Calculated properties

r2SCAN with HSE06 band edges run on Ca2VO4Cl in Pbcm, F on O's site, site 8e at 0.21 0.57 0.03 (remark: further charges may be stable) finished: unpaired electrons (charge +1) = 0.00, unpaired electrons (charge 0) = 1
r2SCAN+U run on Co2(TeO3)F2 in Pnma, (010) surface, ending in half a plane of TeO over O, from the bulk band edges finished: surface ionization energy = 5.78 eV
PBEsol run on gamma′-trinickel aluminide finished: net magnetic moment = 0.18 μB/atom; vs observed: saturation moment per atom 0.0563 μB (magnetization measurement)
r2SCAN run on Hf4AuZn3 in Pmm2 finished: states at the Fermi level = 0.71 per eV per atom